Simulation summary

BaIrAs (space group P2₁3)
functional: PBEsol
product of λ and the phonons' mean square energy: 71 meV²
logarithmic mean energy of the phonons that couple: 11.8 meV

ZrRh₆Si₄ (space group P6̄m2)
functional: PBEsol
product of λ and the phonons' mean square energy: 154 meV²
logarithmic mean energy of the phonons that couple: 18.6 meV

ullmannite-type PdSbTe
functional: PBEsol
product of λ and the phonons' mean square energy: 60 meV²
logarithmic mean energy of the phonons that couple: 10.9 meV